DFT results

Gd2B3C2 in Cmmm / r2SCAN meta-GGA / volume of the unit cell: 174.4 Å³ / number of atoms in the cell: 14
Fe2PtNi in Pmmm / PET-OMat-S (machine-learned potential) / unit cell volume (4 atoms): 50.66 Å³
Ag2CuAl3 in P3m1 / DFT (PBEsol) / unit cell volume: 92.73 Å³ / number of formula units Z: 1
monoclinic ScIn3N4 in Cm / r2SCAN meta-GGA / unit cell volume: 491.1 Å³ / number of formula units Z: 4
tetragonal Hf2Sn in I4/mcm / DFT (PBEsol) / volume of the unit cell: 258.2 Å³ / number of formula units Z: 4 / volume per atom: 21.52 Å³
tetragonal TaTiRh2 in P4/mmm / DFT-LDA / conventional cell volume (Z = 1): 59.37 Å³ / volume per atom: 14.84 Å³
rhombohedral SrBi2O4 in R-3m / SevenNet-l3i5+D3(BJ) (machine-learned potential) / cell volume V (hexagonal axes): 402.0 Å³ / number of atoms in the cell: 21 / volume per atom: 19.14 Å³
triclinic SbB2O3F3 in P1 / r2SCAN+rVV10 / cell volume (Z = 1): 106.4 Å³ / volume per atom: 11.82 Å³
Hf2Pd2AlBi in I-42d / r2SCAN meta-GGA / cell volume V (24 atoms): 501.8 Å³
cubic ScRu2Ga in Fm-3m / r2SCAN meta-GGA / cell volume V (16 atoms): 236.6 Å³
monoclinic HfZrS4 in P2/m / PET-OMAD-S+D3(BJ) (machine-learned potential) / unit cell volume: 247.1 Å³ / number of formula units Z: 2
orthorhombic TaAu in Cmme / HSE06 hybrid DFT / cell volume V (Z = 4): 140.9 Å³
tetragonal UCoGa5 in P4/mmm / PET-MAD-S 1.6 (machine-learned potential) / unit cell volume (7 atoms): 116.4 Å³
tetragonal CaSc2Pt3 in P4/mmm / HSE06 hybrid DFT / unit cell volume: 114.1 Å³ / number of formula units Z: 1 / volume per atom: 19.02 Å³
rhombohedral Nb6MoC6 in R-3 / r2SCAN meta-GGA / unit cell volume (hexagonal axes): 466.0 Å³ / number of atoms in the cell: 39
orthorhombic Co2Pd2Cu3 in Imm2 / EAM (force field) / unit-cell volume (14 atoms): 177.1 Å³ / volume per atom: 12.65 Å³
tetragonal Ba2SrMnSO5 in I4mm / DFT (PBEsol) / cell volume (20 atoms): 348.6 Å³
hexagonal KSc2Hf4B10O2 in P-6m2 / r2SCAN meta-GGA / unit cell volume (Z = 1): 203.9 Å³ / volume per atom: 10.73 Å³
rhombohedral IGZO in R3m / r2SCAN+D4 / unit-cell volume (hexagonal axes): 244.3 Å³ / number of formula units Z: 3
orthorhombic AgRu2Al3In in Amm2 / HSE06 hybrid DFT / cell volume: 432.3 Å³ / number of formula units Z: 4
6H-perovskite Ba3MgRu2O9 / r2SCAN meta-GGA / cell volume V: 408.9 Å³ / number of formula units Z: 2 / volume per atom: 13.63 Å³
orthorhombic VFe14Al in Cmmm / r2SCAN meta-GGA / unit cell volume: 381.1 Å³ / number of formula units Z: 2
cubic antiperovskite Sr3SnO / DFT-LDA / unit cell volume: 126.8 Å³ / number of formula units Z: 1 / volume per atom: 25.37 Å³
hexagonal Al3NP2 in P63mc / DFT (PBEsol) / conventional cell volume (Z = 2): 201.5 Å³